- SnGeTe₂ (#160), temperature: 600, bands: hse06, carriers: holes, doping: 19: derived from strained cells' stresses (r2SCAN+rVV10) compressional wave speed c_L 3.3 km/s